tetragonal Cu2ZnSiTe4(110)/cuprite Cu2O(110) interface by r²SCAN+rVV10 -> shortest distance across the interface 1.86 Å
cubic CoAl(100)/rock-salt MgO(100) interface by r²SCAN+rVV10 -> shortest distance across the interface 2.02 Å, interface dipole 2.42 eV
CsCl-type TmTl(100)/orthorhombic PdP2O6(210) interface by r²SCAN+rVV10 -> shortest distance across the interface 2.15 Å, interface dipole -2.20 eV
body-centered tetragonal In(101)/corundum-type Mg4Nb2O9(0001) interface by r²SCAN+rVV10 -> shortest distance across the interface 2.38 Å, interface dipole 0.89 eV
rock-salt MgO(100)/cuprite Cu2O(110) interface by r²SCAN+rVV10 -> shortest distance across the interface 2.10 Å
β-Ta2N(10-10)/orthorhombic AlGaN2(100) [wurtzite (11-20)] interface by r²SCAN+rVV10 -> shortest distance across the interface 2.01 Å, interface dipole -0.41 eV
I-42d SiO2(110) on P63mc CuI(11-20) by r²SCAN+rVV10 -> shortest distance across the interface 1.98 Å
SiO2(100) (P4_12_12)/cubic Ge(110) interface by r²SCAN+rVV10 -> shortest distance across the interface 1.81 Å
hexagonal Co(0001)/cubic InSb(111)A interface by r²SCAN+rVV10 -> shortest distance across the interface 2.54 Å, interface dipole 0.787 eV
hexagonal MoC(11-20)/layered LiNbO2(0001) interface by r²SCAN+rVV10 -> shortest distance across the interface 2.26 Å, interface dipole 2.93 eV
cubic YSe(100)/zinc-blende AlSb(100) interface by r²SCAN+rVV10 -> shortest distance across the interface 2.94 Å, interface dipole -1.86 eV
I-4 Ni3P(110) on C2/m In2Ge2O7(110) by r²SCAN+rVV10 -> shortest distance across the interface 1.96 Å, interface dipole -0.69 eV